Computed values

compound & space group & theory & remark & magnetic moment per formula unit [μB] \\
\hline
InCo$_2$Sb & P-6m2, hexagonal & r²SCAN & another spin order may be lower & 2.31 \\
ZnBeSi$_2$N$_4$ & Pc, monoclinic & HSE & - & 0.00 \\